First-principles data

formula, space group, case, method, remark, result, observed
VPd3, "P6_3/mmc, hexagonal", -, PBEsol+DMFT, -, electronic heat capacity coefficient γ 30.088 mJ/(mol K²), -
ScFe4P2, "P4_2/mnm, tetragonal", -, PBEsol+DMFT, -, electronic heat capacity coefficient γ 37.828 mJ/(mol K²), -
Na5Pr4Ge4O16F, "I-4, tetragonal", -, r²SCAN, -, vibrational entropy (50 K) 54 J/(mol K); vibrational entropy (100 K) 198 J/(mol K); vibrational entropy (200 K) 480 J/(mol K); vibrational entropy (298 K) 702 J/(mol K); vibrational entropy (600 K) 1161 J/(mol K); vibrational entropy (1000 K) 1527 J/(mol K), -
Ti6Ge, "P-6m2, hexagonal", -, "PET-OMat, harmonic, at constant volume, on a structure that the potential relaxed and DFT didn't", -, harmonic heat capacity at 298 K by a learned potential 162.4 J/(mol K), -
SmCu4Ag, F-43m, -, r²SCAN, -, states at Fermi level 0.48 per eV per atom; unenhanced Sommerfeld coefficient 6.72 mJ/(mol K²); density 9.36 g/cm³, -
Mn2CrSe3S, "Cm, monoclinic", -, r²SCAN, -, isochoric heat capacity (50 K) 49.7 J/(mol K); isochoric heat capacity (100 K) 109.9 J/(mol K); isochoric heat capacity (200 K) 152.6 J/(mol K); isochoric heat capacity (298 K) 163.8 J/(mol K); isochoric heat capacity (600 K) 172.2 J/(mol K); isochoric heat capacity (1000 K) 173.6 J/(mol K), -
ZrTi2CuIn2, "I4/mmm, tetragonal", -, PBEsol+DMFT, -, electronic heat capacity coefficient γ 14.982 mJ/(mol K²), -
Ba5Mg4Zn, P4/mmm, -, r²SCAN, -, energy above hull 33 meV/atom; cohesive energy 1.92 eV/atom; states at Fermi level 0.76 per eV per atom; unenhanced Sommerfeld coefficient 17.9 mJ/(mol K²); density 3.51 g/cm³, -
Ba4YMn3O12, R-3m, -, r²SCAN, -, energy above hull 21 meV/atom; cohesive energy 5.56 eV/atom; states at Fermi level 0.30 per eV per atom; unenhanced Sommerfeld coefficient 14.0 mJ/(mol K²); density 6.00 g/cm³, -
Sn8Sb4Te3, "C2/m, monoclinic", -, r²SCAN+rVV10, -, energy above hull 95 meV/atom; cohesive energy 3.12 eV/atom; states at Fermi level 0.46 per eV per atom; unenhanced Sommerfeld coefficient 16.1 mJ/(mol K²); density 6.43 g/cm³; formation energy with spin-orbit coupling -0.020 eV/atom, -
TaAl, "Cmmm, orthorhombic", -, PET-OMAD-S (machine-learned potential), doubtful, lowest optical phonon at the zone centre (negative if imaginary) 225.0 cm⁻¹; mean linear thermal expansion coefficient at 300 K 7.992 10⁻⁶/K; mean Grüneisen parameter at 300 K 1.652; heat capacity at constant pressure at 300 K 45.80 J/(mol K); entropy at 298.15 K 56.60 J/(mol K), TaAl (phase not stated): linear thermal expansion coefficient 11.43 10⁻⁶/K
Y4In2O, "I4/mmm, tetragonal", -, r²SCAN, -, energy above hull 49 meV/atom; cohesive energy 4.74 eV/atom; states at Fermi level 0.17 per eV per atom; unenhanced Sommerfeld coefficient 2.80 mJ/(mol K²); density 5.66 g/cm³, -
CoAg2Cu2(0 0 1) surface, "I4/mmm, tetragonal", slab thickness = 9.0 Å, PBEsol+DMFT, -, electronic heat capacity coefficient γ 30.600 mJ/(mol K²), -
ScTiCu4GaAl, "P4/mmm, tetragonal", -, PBEsol+DMFT, -, electronic heat capacity coefficient γ 5.944 mJ/(mol K²), -
NbVPd4, Pmmm, -, r²SCAN, -, energy above hull 14 meV/atom; cohesive energy 4.95 eV/atom; states at Fermi level 0.64 per eV per atom; unenhanced Sommerfeld coefficient 9.12 mJ/(mol K²); density 10.48 g/cm³, -
La2MgVN, P4/mmm, -, r²SCAN, -, energy above hull 48 meV/atom; cohesive energy 4.47 eV/atom; states at Fermi level 0.50 per eV per atom; unenhanced Sommerfeld coefficient 5.85 mJ/(mol K²); density 5.35 g/cm³, -
CsC6, "P6/mmm, hexagonal", -, "r²SCAN, harmonic", -, ratio of the lowest phonon gap's upper edge to its lower (1 if there is no gap) by r2SCAN 1; zero-point energy by r2SCAN 141.9 meV per atom; vibrational entropy at 298 K by r2SCAN 93.1 J/(mol K), -
Gd2Cu2Cd, P4/mbm, -, r²SCAN, -, energy above hull 11 meV/atom; cohesive energy 3.64 eV/atom; states at Fermi level 0.73 per eV per atom; unenhanced Sommerfeld coefficient 8.65 mJ/(mol K²); density 8.56 g/cm³, -
BaNi2SbAs, "P4/nmm, tetragonal", -, r²SCAN, -, energy above hull 93 meV/atom; cohesive energy 3.96 eV/atom; states at Fermi level 0.67 per eV per atom; unenhanced Sommerfeld coefficient 7.85 mJ/(mol K²); density 7.31 g/cm³; formation energy with spin-orbit coupling -0.613 eV/atom, -
Ca2Pd3Al, "R-3m, rhombohedral", -, r²SCAN, -, energy above hull 0.0 meV/atom; cohesive energy 4.16 eV/atom; states at Fermi level 0.41 per eV per atom; unenhanced Sommerfeld coefficient 5.82 mJ/(mol K²); density 6.26 g/cm³, -
Ba2Pd3Zn, "Pmm2, orthorhombic", -, r²SCAN, -, energy above hull 80 meV/atom; cohesive energy 3.52 eV/atom; states at Fermi level 0.40 per eV per atom; unenhanced Sommerfeld coefficient 5.70 mJ/(mol K²); density 6.96 g/cm³, -
larnite (dicalcium silicate) (Ca2SiO4), -, -, "r²SCAN, quasi-harmonic to first order, at constant pressure, with the electrons' part, if any", -, heat capacity at constant pressure at 300 K by r2SCAN 129.5 J/(mol K), "heat capacity 128.8 J/(mol K) (β (larnite), 298 K)"
Nb4GaC2N, "P-6m2, hexagonal", -, r²SCAN, -, energy above hull 50 meV/atom; cohesive energy 6.84 eV/atom; states at Fermi level 0.43 per eV per atom; unenhanced Sommerfeld coefficient 8.16 mJ/(mol K²); density 7.71 g/cm³, -
Ba2Ca2Ni3C5, C2/m, -, r²SCAN, -, energy above hull 9 meV/atom; cohesive energy 5.23 eV/atom; states at Fermi level 0.16 per eV per atom; unenhanced Sommerfeld coefficient 4.6 mJ/(mol K²); density 4.55 g/cm³, -